DFT results

the RPA on formation and cohesion (on r²SCAN's orbitals) gives rhombohedral ordered MgTe₀.₅Se₀.₅ in #160 a cohesive energy by the RPA of 3.11 eV per atom and a formation energy by the RPA of -1.28 eV per atom.
r²SCAN gives tetragonal Sr₂IrPt₃Si₄ in #115 an elastic constant (C11) of 210 GPa, an elastic constant (C12) of 85.0 GPa, an elastic constant (C13) of 100 GPa, an elastic constant (C33) of 188 GPa, an elastic constant (C44) of 81.0 GPa and an elastic constant (C66) of 50.5 GPa.
HSE predicts that the Si-Mg pair (SiHf–MgHf) in orthorhombic HfO₂ (hafnium dioxide) in #29 (remark: the host may rearrange around Mg_Hf–Si_Hf(0); the host may rearrange around Mg_Hf(+1)) has a binding energy (positive if they attract) (Fermi level at the host's own trapped hole's level) of 0.53 eV.
r²SCAN with HSE06 band edges gives a Sb vacancy (VSb) in cubic Na₃SbO₃ in #217 (growth conditions most conducive to defect formation) (remark: further charges may be stable) a formation energy with Fermi level in mid gap of 5.15 eV.
r²SCAN+rVV10 predicts that monoclinic ThTe₂Cl₂ in #12 has a colour CIELAB (L*) of 66, a colour CIELAB (a*) of 0.00, a colour CIELAB (b*) of 9 and a colour CIELAB (C*) of 9.
r²SCAN with spin–orbit coupling predicts that monoclinic RbLiYCl₅ in #15 has a valence spin splitting of 0.00 meV, a valence spin splitting coefficient α of 0.00 eV Å, a conduction spin splitting of 0.00 meV and a conduction spin splitting coefficient α of 0.00 eV Å.
r²SCAN gives orthorhombic NiIrCuGa in #47 a states at the Fermi level per eV per atom of its element (Ni 3d) of 0.86, a states at the Fermi level per eV per atom of its element (Ir 5d) of 1.04, a states at the Fermi level per eV per atom of its element (Cu 3d) of 0.33, a states at the Fermi level per eV per atom of its element (Ga 4s) of 0.089 and a states at the Fermi level per eV per atom of its element (Ga 4p) of 0.15.
r²SCAN+rVV10 shifted to the HSE06 gap predicts that monoclinic C₁₂H₁₄N₂O₄S in #7 has a refractive index at 589 nm (along b) of 1.80, a refractive index at 589 nm (perpendicular to the bc plane) of 1.83 and a refractive index at 589 nm (along c) of 1.91.
r²SCAN predicts that a (001) slab of tetragonal La₂Pd₃AuSn₄ in #115 (outermost layer Pd, subsurface 2 Sn) has a work function of 4.51 eV.
r²SCAN gives orthorhombic KNaSnF₆ in #33 an elastic constant (C11) of 40.7 GPa, an elastic constant (C12) of 26.8 GPa, an elastic constant (C13) of 10.9 GPa, an elastic constant (C22) of 51.2 GPa, an elastic constant (C23) of 21.9 GPa and an elastic constant (C33) of 63.4 GPa.
r²SCAN predicts that tetragonal Ca₂Ir₃PtGa₄ in #115 has a width of hyperbolic range of 0.00 eV and a mean interband ε2 from 800 to 2500 nm of 38.
r²SCAN gives orthorhombic ZrRhSi in #62 a permittivity at 633 nm (ε1) of 5.1 and a permittivity at 633 nm (ε2) of 22.